Calculations on orthorhombic Am<sub>2</sub>O<sub>2</sub>(CO<sub>3</sub>) (space group Cmcm, No. 63) with DFT (r2SCAN) yield a unit cell volume of 427.5 Å³ and a number of atoms in the cell of 32.